DFT results

Within r2SCAN+U, F6NaNiRb2 (I4/mmm) is found to have a unit cell volume (Z = 2) of 289.0 Å³.

GdN (Fm-3m) was studied in PET-OMat-S (machine-learned potential), where its cell volume equals 124.2 Å³ and its number of formula units Z equals 4.